Crystal	Symmetry	Method	Remark	Result
orthorhombic Ta2NbN3	Amm2	r²SCAN	-	unit cell volume (Z = 2) 129.6 Å³
orthorhombic Mg7HgCd24Te32	Fmm2	HSEsol	-	unit cell volume 8650 Å³; number of atoms in the cell 256; volume per atom 33.79 Å³
tetragonal La2Co3RuGe4	P-4m2	PET-OMat-S (machine-learned potential)	-	cell volume 178.1 Å³; number of formula units Z 1
FeRhPt	I4mm	r²SCAN	not the ground state; doubtful	unit cell volume (Z = 2) 84.34 Å³